Simulation summary

r2SCAN with HSE06 band edges predicts that a native calcium interstitial (Ca_i) in CaP4O11 in Cmce (remark: further charges may be stable) has an emission width at 300 K (hole capture at charge 0) of 0.89 eV. DFT-HSE06 predicts that Y2RuSi in Amm2 has a calculated band gap of 0.00 eV. PBEsol+DMFT at 600 K with a fixed double counting, paramagnetic predicts that Nb4Mn6BeZn in P-3m1 (double counting: fixed, bands: pbesol, kelvin: 600) has a paramagnet's gap by DMFT of 0.0 eV, a mass enhancement by DMFT of 2.22, an electronic heat capacity coefficient γ by DMFT, per formula unit of 93.2 mJ/(mol K²), a paramagnet's largest lasting local moment along one axis by DMFT of 1.09 μB and a largest instantaneous local moment along one axis by DMFT of 2.34 μB. r2SCAN+D4 gives SbTe2 in P-3m1 a formation energy of -0.04 eV/atom. r2SCAN+rVV10 predicts that triclinic H3BO3 has an electrons per atom (filled shells, H 1s) of 0.4, a band centre from the valence band top (filled shells, H 1s) of -6.16 eV, an electrons per atom (filled shells, B 2p) of 1.1, a band centre from the valence band top (filled shells, B 2p) of -4.07 eV, an electrons per atom (filled shells, O 2p) of 5.0 and a band centre from the valence band top (filled shells, O 2p) of -2.72 eV. DFT-r2SCAN predicts that Mn3FePd12 in P4/mmm has a plasma frequency of 5.55 eV, a rms Fermi velocity of 4.72 ×10⁵ m/s, a resistivity times mean free path of 9.71 ×10⁻¹⁶ Ω m², a lowest plasma frequency of 5.49 eV, a highest plasma frequency of 5.59 eV and a resistivity times mean free path along best axis of 9.45 ×10⁻¹⁶ Ω m². r2SCAN with HSE06 band edges predicts that a lithium dopant on a magnesium site (LiMg) in MgBe2S3 in Cc (growth conditions giving the lowest defect formation energy) has a formation energy with Fermi level at valence band top (charge +1) of 0.56 eV, a formation energy with Fermi level at valence band top (charge 0) of 0.86 eV and a formation energy with Fermi level at valence band top (charge -1) of 1.84 eV. HSE06+SOC gives 3R-WS2 in R3m a undoped Seebeck coefficient (a, 900 K) of -150 μV/K and a undoped Seebeck coefficient (c, 900 K) of -22 μV/K. MACE-MPA-0 (machine-learned potential) gives Sn2Cd2SSe3 in R3m a lowest optical phonon at the zone centre (negative if imaginary) of 29.33 cm⁻¹. r2SCAN with HSE06 band edges predicts that a terbium dopant on a cadmium site (TbCd) in Cu2CdSiTeSe3 in Cm (growth conditions giving the lowest defect formation energy) has a formation energy with Fermi level at valence band top (charge +1) of 0.58 eV, a formation energy with Fermi level at valence band top (charge 0) of 1.94 eV and a formation energy with Fermi level at valence band top (charge -1) of 3.87 eV. rMS-RPBEl predicts that Bi3Se4 in R-3m has a density of states within about 0.4 eV of the Fermi level of 0.358 states/eV per atom. r2SCAN+U gives La3VO6 in Cmc21 a bulk modulus of 120 GPa. DFT-HSE06 predicts that Y4MgS7 in Cm has a calculated band gap of 1.83 eV. r2SCAN+rVV10 gives TlSe-type InGaSe2 in I4/mcm an electrons per atom (filled shells, In 5s) of 1.3, a band centre from the Fermi level (filled shells, In 5s) of -4.39 eV, an electrons per atom (filled shells, In 5p) of 1.5, an electrons per atom (filled shells, Ga 4s) of 1.0, a band centre from the Fermi level (filled shells, Ga 4s) of -7.77 eV and an electrons per atom (filled shells, Ga 4p) of 1.7. r2SCAN+U gives ScCrO3 in P213 a nearest neighbours (Cr–O) of 2.01 Å and a nearest neighbours (Sc–O) of 2.05 Å. DFT-HSE06 gives Cs2AuBr in R-3m (with the lattice vectors of Cs2AuCl) a calculated band gap of 3.43 eV. r2SCAN+SOC predicts that holes in the valence band of kesterite-type Cu2MgSnSe4 (remark: The undoped crystal's own electrons and holes change the coefficient by 10 μV/K or more up to 10¹⁸ per cm³ at 300 K, up to 10¹⁹ at 600 K and up to 10²⁰ at 900 K, and the second set's often at heavier doping and lower temperature too. Those values, of which some even have their sign reversed, hang on the gap, and on giving electrons and holes the same relaxation time. r2SCAN usually makes a gap too narrow. HSE06 gives these bands a gap of 0.93 eV) has a Seebeck coefficient at 900 K (doping 1e+18 per cm³) of -118 μV/K, a Seebeck coefficient at 900 K (doping 1e+19 per cm³) of -26 μV/K, a Seebeck coefficient at 900 K (doping 1e+20 per cm³) of 312 μV/K and a Seebeck coefficient at 900 K (doping 1e+21 per cm³) of 175 μV/K. r2SCAN+rVV10 predicts that La4GeSb2Te in P2/m has a band centre from the Fermi level (filled shells, Ge 4p) of -0.88 eV, an electrons per atom (filled shells, Sb 5s) of 1.5, a band centre from the Fermi level (filled shells, Sb 5s) of -8.62 eV, an electrons per atom (filled shells, Sb 5p) of 3.7, a band centre from the Fermi level (filled shells, Sb 5p) of -1.79 eV and an electrons per atom (filled shells, Te 5s) of 1.6. DFT-r2SCAN gives Ta8Fe in I4/mmm a mean Bader charge (Ta) of 0.09 e and a mean Bader charge (Fe) of -0.75 e. r2SCAN+rVV10 gives BiSbF8 in P21/m a calculated least direct gap of 4.35 eV and a calculated band gap with spin-orbit coupling of 4.05 eV. r2SCAN+rVV10 predicts that Co2MnSi (110) on Ba2ZnO3 (001) (remark: this method failed a lab check: work of separation) has a work of separation of 1.03 J/m². DFT-r2SCAN predicts that K2H6GeO6 in R-3 (with the lattice vectors of K2H6PbO6) (remark: without LO-TO splitting) has a highest zone-center phonon frequency of 3673 cm-1. r2SCAN+rVV10 gives Ge4Te9 in Pca21 a bulk modulus of 14 GPa. r2SCAN+rVV10 gives SrScAs in I4/mmm a formation energy of -1.10 eV/atom. r2SCAN+rVV10 predicts that Cs2Bi2PuS6 in C2/m has an energy above hull of 2 meV/atom, a cohesive energy of 3.80 eV/atom, a density of 5.31 g/cm³ and a formation energy with spin-orbit coupling of -1.126 eV/atom. DFT-r2SCAN gives MgNiPt2 in P4/mmm a states at Fermi level with spin-orbit coupling of 0.60 per eV per atom and a cohesive energy with spin-orbit coupling of 4.64 eV/atom. DFT-r2SCAN predicts that a neutral oxygen vacancy (VO) in Ba3W2O9 in R-3c (Wyckoff position 18e at (0.85, 0, 0.25), O-rich limit) has a unrelaxed formation energy of 5.33 eV and a change of net moment of 0.0 μB. DFT-r2SCAN predicts that Fe2Co2Pt3 in Cmmm has a resistivity times mean free path along worst axis of 19.8 ×10⁻¹⁶ Ω m² and a spin polarisation of current of 54 %. r2SCAN+rVV10 gives Hg2InBi5 in Cm a mean Bader basin volume (Hg) of 28.4 Å³, a mean Bader basin volume (In) of 26.0 Å³ and a mean Bader basin volume (Bi) of 31.6 Å³. DFT-r2SCAN gives Ti4WAl3 in P4/mmm a states at Fermi level with spin-orbit coupling of 0.82 per eV per atom and a cohesive energy with spin-orbit coupling of 4.95 eV/atom. DFT-r2SCAN predicts that Y4IrSi3 in Pmm2 has a net spin moment (with spin-orbit coupling) of 0.49 μB per formula unit. r2SCAN shifted to the HSE06 gap gives Sr2Ag3US6 in C2/m a refractive index at 589 nm (at 4° from b) of 2.87, a refractive index at 589 nm (nearly perpendicular to the bc plane) of 2.98 and a refractive index at 589 nm (at 5° from c) of 3.37.